Simulation summary

Within HSE06 hybrid DFT, ordered Hg0.25Zn0.75S (#38) is found to have a conventional cell volume (16 atoms) of 342.2 Å³.
Within rev-vdW-DF2, 1T-Lu2CCl2 is found to have a cell volume (5 atoms) of 100.6 Å³ and a volume per atom of 20.12 Å³.